[HSE06+D3] W2SSe2Te in P3m1, -0.8% biaxial strain in the (0001) plane: average volume per atom = 20 Å^3/atom
[r²SCAN] Ca3MoO6 in P21/c: αe = 3.25, electron polaron binding energy = 234 meV, effective mass of the electron polaron = 2.7 m₀, hole–LO-phonon Fröhlich coupling αh = 6.62, average longitudinal optical (LO) phonon energy = 69 meV
[MS0] Hf2N2Se in P63/mmc, +0.8% biaxial strain in the (0001) plane: calculated smallest valence-to-conduction band gap at the same k-point = 2.091 eV
[r²SCAN] Ti₂Sn₃ in Cmce, #64: ε′(633 nm) = 3.0, ε2 at 633 nm = 23
[r²SCAN] SrRuO₃ in P6₃/mmc, #194: C11 = 210 GPa, C12 = 92.5 GPa, C13 = 88.1 GPa, C33 = 242 GPa, C44 = 38.5 GPa
[r²SCAN] YPd₃S₄ in Pm-3n, #223, neutral Pd monovacancy (V(Pd)), palladium chemical potential at its upper limit: energy of formation = 0.7 eV
[HSE06] Ta(PO4)2 in Pnma: maximum absolute site-projected moment within O spheres = 0.49 μ_B
[r²SCAN] Ca₂UPuN₄ in P2/m, #10: net spin moment = 0.8 Bohr magnetons per atom
[PBEsol] TaNO in C2/m, +2.4% biaxial strain in the (100) plane: lowest optical-branch frequency at the BZ center (negative for an imaginary mode) = 57.36 cm⁻¹, mean high-frequency relative permittivity = 7.585, zero-frequency electronic refractive index (directional average) = 2.754
[r2SCAN + SOC] Zn₂Cr₃O₈ in P6₃mc, #186: spin-only saturation magnetization μ₀M_s = 0.52 T
[HSE06 + SOC] Zr₂Ni₂InSb in I-42d, #122, n-type conduction: maximum S²σ/τ at room temperature = 14 ×10¹⁰ W/(m K² s), maximum S²σ/τ at 600 K = 34 ×10¹⁰ W/(m K² s), maximum S²σ/τ at 900 K = 56 ×10¹⁰ W/(m K² s)
[r²SCAN] PdSi contact to ZnSe (110): γ_int = 0.99 J m-2
[r2SCAN+rVV10] C₁₀H₈CdCl₂N₂ in C2/c, #15: effective hole mass along a direction tilted 4° from the normal to the b–c plane = 1.2 m₀, hole effective mass mh* at 4° from [001] = 7.3 m₀, mh* along b = 7.7 m₀
[r2SCAN+U] Ca₂MnWO₆ in R3, #146: enthalpy of formation = -2.8 eV per atom
[r²SCAN] NbSn in P213: average volume per atom = 20 Å^3/atom
[r2SCAN+U] SrCaFe(PO₄)₂ in P-1, #2, T/K = 300: phononic part of the thermal conductivity = 2.1 W/(m·K), κ_lat without phonon-isotope scattering = 2.1 W/(m·K), lattice thermal conductivity at a grain size of 100 nm = 1.7 W/(m·K), thermal diffusivity due to phonons = 0.92 mm²/s, isochoric volumetric heat capacity = 2.26 MJ/(m³ K), heat-capacity-weighted anharmonic phonon linewidth as a percentage of frequency = 2.9
[MACE-MPA-0+D3(BJ) (machine-learned potential)] Al₂TeSBr₂ in P-1, #2: average volume per atom = 30 Å^3/atom
[r²SCAN] La₂Pt₂GeAs in P-6m2, #187: 400–700 nm absorption cross section per volume of a sphere in water in the small-particle limit = 17 μm²/μm³, 700–1350 nm absorption cross section per volume of a sphere in water in the small-particle limit = 7.2 μm²/μm³
[r²SCAN] La₃IrGa₃Si₂ in P-62m, #189: La 5d electron count per atom (filled states) = 2.2, normalized first moment of the occupied La 5d projected density of states about EF = -2.67 eV, La 4f electron count per atom (filled states) = 0.2, normalized first moment of the occupied La 4f projected density of states about EF = -1.95 eV, Ir 5d electron count per atom (filled states) = 7.9, normalized first moment of the occupied Ir 5d projected density of states about EF = -2.81 eV
[r2SCAN with HSE06 band edges] Ba₂Sn in Pnma, #62, H interstitial (Hᵢ), at the allowed chemical potentials that minimize its formation energy (remark: further charges may be stable): formation energy with the Fermi level at midgap = 0.60 eV
[r2SCAN+rVV10] Rb3Au3Sb2 in R-3m: calculated smallest direct band-gap energy Eg,dir = 1.44 eV, calculated E_gap with SO coupling = 1.19 eV
[r²SCAN] Y2CuS4 in P21/m: dip position in the reflection spectrum = 560 nm, reflectance R(λ_dip) = 24 %
[r²SCAN] ordered Cs₀.₇₅Li₀.₂₅Pb in Cmcm, #63: average volume per atom = 43 Å^3/atom
[r²SCAN] orthorhombic CsMgH₃: K0 = 21 GPa